Calculated properties

Q: What does rev-vdW-DF2 give for LiZnN (lithium zinc nitride) (space group P42/mmc)?
A: The total magnetic moment is 0.00 μB per formula unit.

Task: estimate the r²SCAN+rVV10 result for RbTl3Br4 (space group Im-3m).
Answer: total magnetic moment 0.00 μB per formula unit

Q: What does r²SCAN give for TiSiO4 (titanium orthosilicate) (space group P63mc)?
A: The total magnetic moment is 0.00 μB per formula unit.

Q: What does r²SCAN+rVV10 give for Y4P3S (space group R-3m)?
A: The total magnetic moment is 0.00 μB per formula unit.

Task: estimate the r²SCAN+U+rVV10 result for CrPO4 (chromic phosphate) (space group Imma).
Answer: total magnetic moment 0.00 μB per formula unit

Task: estimate the r²SCAN+U result for ThV2O7 (space group P21/m).
Answer: total magnetic moment 0.00 μB per formula unit

Q: What does r²SCAN give for Co2AgF6 (space group P42/mnm) (remark: another spin order may be lower)?
A: The total magnetic moment is 7.00 μB per formula unit.

Q: What does HSE give for CaNbO4 (space group Imma)?
A: The total magnetic moment is 0.00 μB per formula unit.